Calculated properties

compound & symmetry & system & theory & remark & result \\
\hline
HgGeS & Pmmn, No. 59 & mobile holes (h⁺) & HSE06 + SOC & - & Seebeck coefficient S at T = 600 K and doping concentration 1e+18 cm⁻³ -5 uV/K; Seebeck coefficient S at T = 600 K and doping concentration 1e+19 cm⁻³ -3 uV/K; Seebeck coefficient S at T = 600 K and doping concentration 1e+20 cm⁻³ 9 uV/K; Seebeck coefficient S at T = 600 K and doping concentration 1e+21 cm⁻³ 29 uV/K \\
Cs$_2$Te & Pnma, No. 62 & n-type carriers & HSE06 + SOC & - & Seebeck coefficient S at T = 600 K and doping concentration 1e+18 cm⁻³ -425 uV/K; Seebeck coefficient S at T = 600 K and doping concentration 1e+19 cm⁻³ -234 uV/K; Seebeck coefficient S at T = 600 K and doping concentration 1e+20 cm⁻³ -86 uV/K \\
As$_2$Te$_2$S & R-3m, No. 166 & mobile holes (h⁺) & HSE06 + SOC & - & Seebeck coefficient S at T = 600 K and doping concentration 1e+18 cm⁻³ 672 uV/K; Seebeck coefficient S at T = 600 K and doping concentration 1e+19 cm⁻³ 475 uV/K; Seebeck coefficient S at T = 600 K and doping concentration 1e+20 cm⁻³ 281 uV/K; Seebeck coefficient S at T = 600 K and doping concentration 1e+21 cm⁻³ 116 uV/K \\
MgTi2O5 & Cmc21 & holes & r²SCAN + SOC & - & Seebeck coefficient S at T = 600 K and doping concentration 1e+18 cm⁻³ 791 uV/K; Seebeck coefficient S at T = 600 K and doping concentration 1e+19 cm⁻³ 593 uV/K; Seebeck coefficient S at T = 600 K and doping concentration 1e+20 cm⁻³ 395 uV/K; Seebeck coefficient S at T = 600 K and doping concentration 1e+21 cm⁻³ 205 uV/K \\
ZrGeSe3S & Cmc21, orthorhombic & holes & HSE06 + SOC & - & Seebeck coefficient S at T = 600 K and doping concentration 1e+18 cm⁻³ 517 uV/K; Seebeck coefficient S at T = 600 K and doping concentration 1e+19 cm⁻³ 321 uV/K; Seebeck coefficient S at T = 600 K and doping concentration 1e+20 cm⁻³ 144 uV/K; Seebeck coefficient S at T = 600 K and doping concentration 1e+21 cm⁻³ 43 uV/K \\
tetragonal Ru$_2$Si$_3$ & - & n-type carriers & HSE06 + SOC & - & Seebeck coefficient S at T = 600 K and doping concentration 1e+18 cm⁻³ -649 uV/K; Seebeck coefficient S at T = 600 K and doping concentration 1e+19 cm⁻³ -452 uV/K; Seebeck coefficient S at T = 600 K and doping concentration 1e+20 cm⁻³ -261 uV/K; Seebeck coefficient S at T = 600 K and doping concentration 1e+21 cm⁻³ -106 uV/K \\
klockmannite CuSe & P63/mmc & electrons & r²SCAN + SOC & The undoped crystal's own electrons and holes change the coefficient by 10 μV/K or more up to 10²¹ per cm³ at 300 K, up to 10²¹ at 600 K and up to 10²¹ at 900 K, and the second set's often at heavier doping and lower temperature too. Those values, of which some even have their sign reversed, hang on the overlap, and on giving electrons and holes the same relaxation time. r2SCAN can close a real gap & Seebeck coefficient S at T = 600 K and doping concentration 1e+18 cm⁻³ 16 uV/K; Seebeck coefficient S at T = 600 K and doping concentration 1e+19 cm⁻³ 16 uV/K; Seebeck coefficient S at T = 600 K and doping concentration 1e+20 cm⁻³ 16 uV/K; Seebeck coefficient S at T = 600 K and doping concentration 1e+21 cm⁻³ 19 uV/K \\
LaYO2 & R-3m & electrons & HSE06 + SOC & - & Seebeck coefficient S at T = 600 K and doping concentration 1e+18 cm⁻³ -20 uV/K; Seebeck coefficient S at T = 600 K and doping concentration 1e+19 cm⁻³ -22 uV/K; Seebeck coefficient S at T = 600 K and doping concentration 1e+20 cm⁻³ -38 uV/K; Seebeck coefficient S at T = 600 K and doping concentration 1e+21 cm⁻³ -68 uV/K \\
Bi2Si3O9 & P63/m & electrons & r²SCAN + SOC & - & Seebeck coefficient S at T = 600 K and doping concentration 1e+18 cm⁻³ -651 uV/K; Seebeck coefficient S at T = 600 K and doping concentration 1e+19 cm⁻³ -453 uV/K; Seebeck coefficient S at T = 600 K and doping concentration 1e+20 cm⁻³ -260 uV/K; Seebeck coefficient S at T = 600 K and doping concentration 1e+21 cm⁻³ -96 uV/K \\
orthorhombic La$_2$TiO$_5$ & - & n-type carriers & HSE06 + SOC & - & Seebeck coefficient S at T = 600 K and doping concentration 1e+18 cm⁻³ -722 uV/K; Seebeck coefficient S at T = 600 K and doping concentration 1e+19 cm⁻³ -524 uV/K; Seebeck coefficient S at T = 600 K and doping concentration 1e+20 cm⁻³ -326 uV/K; Seebeck coefficient S at T = 600 K and doping concentration 1e+21 cm⁻³ -136 uV/K \\
YInS$_2$ & R3m, No. 160 & mobile holes (h⁺) & r²SCAN + SOC & - & Seebeck coefficient S at T = 600 K and doping concentration 1e+18 cm⁻³ 465 uV/K; Seebeck coefficient S at T = 600 K and doping concentration 1e+19 cm⁻³ 271 uV/K; Seebeck coefficient S at T = 600 K and doping concentration 1e+20 cm⁻³ 106 uV/K \\
La3RhO6 & R-3 & holes & r²SCAN + SOC & The undoped crystal's own electrons and holes change the coefficient by 10 μV/K or more up to 10¹⁸ per cm³ at 900 K, and the second set's often at heavier doping and lower temperature too. Those values hang on the gap, and on giving electrons and holes the same relaxation time. r2SCAN usually makes a gap too narrow. HSE06 gives these bands a gap of 3.23 eV; The holes are so heavy that they may hop rather than move in bands, which the calculation assumes & Seebeck coefficient S at T = 600 K and doping concentration 1e+18 cm⁻³ 787 uV/K; Seebeck coefficient S at T = 600 K and doping concentration 1e+19 cm⁻³ 588 uV/K; Seebeck coefficient S at T = 600 K and doping concentration 1e+20 cm⁻³ 390 uV/K; Seebeck coefficient S at T = 600 K and doping concentration 1e+21 cm⁻³ 188 uV/K \\
pyroxene-type BiGaO$_3$ & - & mobile holes (h⁺) & HSE06 + SOC & - & Seebeck coefficient S at T = 600 K and doping concentration 1e+18 cm⁻³ 731 uV/K; Seebeck coefficient S at T = 600 K and doping concentration 1e+19 cm⁻³ 532 uV/K; Seebeck coefficient S at T = 600 K and doping concentration 1e+20 cm⁻³ 337 uV/K; Seebeck coefficient S at T = 600 K and doping concentration 1e+21 cm⁻³ 158 uV/K \\
Ba$_2$Ca(BO$_3$)$_2$ & C2/m, No. 12 & n-type carriers & HSE06 + SOC & - & Seebeck coefficient S at T = 600 K and doping concentration 1e+18 cm⁻³ -556 uV/K; Seebeck coefficient S at T = 600 K and doping concentration 1e+19 cm⁻³ -359 uV/K; Seebeck coefficient S at T = 600 K and doping concentration 1e+20 cm⁻³ -174 uV/K; Seebeck coefficient S at T = 600 K and doping concentration 1e+21 cm⁻³ -52 uV/K \\
YScN2 & P4/mmm & holes & HSE06 + SOC & - & Seebeck coefficient S at T = 600 K and doping concentration 1e+18 cm⁻³ 595 uV/K; Seebeck coefficient S at T = 600 K and doping concentration 1e+19 cm⁻³ 398 uV/K; Seebeck coefficient S at T = 600 K and doping concentration 1e+20 cm⁻³ 215 uV/K; Seebeck coefficient S at T = 600 K and doping concentration 1e+21 cm⁻³ 80 uV/K \\
AgIn$_2$SbTe$_2$ & I-4m2, No. 119 & n-type carriers & HSE06 + SOC & - & Seebeck coefficient S at T = 600 K and doping concentration 1e+18 cm⁻³ -201 uV/K; Seebeck coefficient S at T = 600 K and doping concentration 1e+19 cm⁻³ -89 uV/K \\
ordered InSe$_{0.75}$S$_{0.25}$ & P6$_3$mc, No. 186 & mobile holes (h⁺) & HSE06 + SOC & - & Seebeck coefficient S at T = 600 K and doping concentration 1e+18 cm⁻³ 541 uV/K; Seebeck coefficient S at T = 600 K and doping concentration 1e+19 cm⁻³ 343 uV/K; Seebeck coefficient S at T = 600 K and doping concentration 1e+20 cm⁻³ 150 uV/K \\
BaMg(SO$_4$)$_2$ & R-3, No. 148 & n-type carriers & HSE06 + SOC & - & Seebeck coefficient S at T = 600 K and doping concentration 1e+18 cm⁻³ -492 uV/K; Seebeck coefficient S at T = 600 K and doping concentration 1e+19 cm⁻³ -297 uV/K; Seebeck coefficient S at T = 600 K and doping concentration 1e+20 cm⁻³ -126 uV/K; Seebeck coefficient S at T = 600 K and doping concentration 1e+21 cm⁻³ -72 uV/K \\
AgBiMo4O14 & I4 & electrons & HSE06 + SOC & - & Seebeck coefficient S at T = 600 K and doping concentration 1e+18 cm⁻³ -711 uV/K; Seebeck coefficient S at T = 600 K and doping concentration 1e+19 cm⁻³ -512 uV/K; Seebeck coefficient S at T = 600 K and doping concentration 1e+20 cm⁻³ -315 uV/K; Seebeck coefficient S at T = 600 K and doping concentration 1e+21 cm⁻³ -123 uV/K \\
CaZr(BO$_3$)$_2$ & R-3, No. 148 & mobile holes (h⁺) & r²SCAN + SOC & - & Seebeck coefficient S at T = 600 K and doping concentration 1e+18 cm⁻³ 792 uV/K; Seebeck coefficient S at T = 600 K and doping concentration 1e+19 cm⁻³ 594 uV/K; Seebeck coefficient S at T = 600 K and doping concentration 1e+20 cm⁻³ 396 uV/K; Seebeck coefficient S at T = 600 K and doping concentration 1e+21 cm⁻³ 204 uV/K \\
MgBeTe2 & I-42d & holes & r²SCAN + SOC & - & Seebeck coefficient S at T = 600 K and doping concentration 1e+18 cm⁻³ 590 uV/K; Seebeck coefficient S at T = 600 K and doping concentration 1e+19 cm⁻³ 394 uV/K; Seebeck coefficient S at T = 600 K and doping concentration 1e+20 cm⁻³ 208 uV/K; Seebeck coefficient S at T = 600 K and doping concentration 1e+21 cm⁻³ 75 uV/K \\
Ca$_3$Si$_2$P$_4$ & P2$_1$/c, No. 14 & n-type carriers & HSE06 + SOC & - & Seebeck coefficient S at T = 600 K and doping concentration 1e+18 cm⁻³ -614 uV/K; Seebeck coefficient S at T = 600 K and doping concentration 1e+19 cm⁻³ -416 uV/K; Seebeck coefficient S at T = 600 K and doping concentration 1e+20 cm⁻³ -222 uV/K; Seebeck coefficient S at T = 600 K and doping concentration 1e+21 cm⁻³ -68 uV/K \\
ordered ZnSe$_{0.25}$S$_{0.75}$ & R3m, No. 160 & n-type carriers & HSE06 + SOC & - & Seebeck coefficient S at T = 600 K and doping concentration 1e+18 cm⁻³ -370 uV/K; Seebeck coefficient S at T = 600 K and doping concentration 1e+19 cm⁻³ -184 uV/K; Seebeck coefficient S at T = 600 K and doping concentration 1e+20 cm⁻³ -56 uV/K \\
Ba$_6$Te$_2$Se$_3$S & C2/m, No. 12 & mobile holes (h⁺) & HSE06 + SOC & - & Seebeck coefficient S at T = 600 K and doping concentration 1e+18 cm⁻³ 572 uV/K; Seebeck coefficient S at T = 600 K and doping concentration 1e+19 cm⁻³ 377 uV/K; Seebeck coefficient S at T = 600 K and doping concentration 1e+20 cm⁻³ 199 uV/K; Seebeck coefficient S at T = 600 K and doping concentration 1e+21 cm⁻³ 76 uV/K \\